| Formula | Symmetry | System | Functional | Remark | Result |
|---|---|---|---|---|---|
| tetragonal Ga4P3Bi | I-42m | - | PET-OMat-S (machine-learned potential) | - | lowest optical phonon frequency at Γ (imaginary shown as negative) 70.09 1/cm |
| orthorhombic BaHgSe2 | Amm2 | -1% uniaxial strain along [100] | r2SCAN | - | lowest optical phonon frequency at Γ (imaginary shown as negative) 23.24 1/cm; orientationally averaged electronic relative permittivity εr,∞ 6.689; orientationally averaged refractive index in the long-wavelength limit 2.586 |
| monoclinic Al4TeSe2S | Pm | - | r2SCAN+D3(BJ) | - | lowest optical phonon frequency at Γ (imaginary shown as negative) 62.14 1/cm |
| LaBiGa2O6 | R3 | - | r2SCAN+D3(BJ)-ATM | - | lowest optical phonon frequency at Γ (imaginary shown as negative) 92.33 1/cm; orientationally averaged electronic relative permittivity εr,∞ 5.196; orientationally averaged refractive index in the long-wavelength limit 2.279; birefringence Δn (ne − no) -0.067 |
| PoSe2 | C2/m | - | r2SCAN+D3(BJ) | - | lowest optical phonon frequency at Γ (imaginary shown as negative) 21.83 1/cm |
| tetragonal V5RuSi2 | P-4m2 | - | PBEsol | - | lowest optical phonon frequency at Γ (imaginary shown as negative) 198.2 1/cm; ab-plane electron-phonon resistivity at 300 K 49.17 uOhm cm; ρph(300 K) along c 39.33 uOhm cm; electron-phonon coupling strength λ 0.373; electron mean free path at 300 K 3.853 nm |
| triclinic C17H15NS4 | P1 | - | rVV10 | doubtful: the cell isn't fully relaxed | lowest optical phonon frequency at Γ (imaginary shown as negative) 53.77 1/cm |
| rhombohedral AgLi4NBr2 | R-3m | - | PBE0-1/3 | - | lowest optical phonon frequency at Γ (imaginary shown as negative) 51.89 1/cm |
| tetragonal Ag5Cu3 | P4/mmm | - | r2SCAN | - | lowest optical phonon frequency at Γ (imaginary shown as negative) 49.82 1/cm |
| orthorhombic Au2HgGeS4 | Pmn21 | - | MACE-MPA-0+D3(BJ) (machine-learned potential) | - | lowest optical phonon frequency at Γ (imaginary shown as negative) 15.21 1/cm |
| In4B2N4AsP | Cm | - | PET-OMat-S (machine-learned potential) | - | lowest optical phonon frequency at Γ (imaginary shown as negative) 76.65 1/cm |
| trigonal MgBeZnTe3 | P3m1 | - | MACE-MPA-0 (machine-learned potential) | - | lowest optical phonon frequency at Γ (imaginary shown as negative) 36.54 1/cm |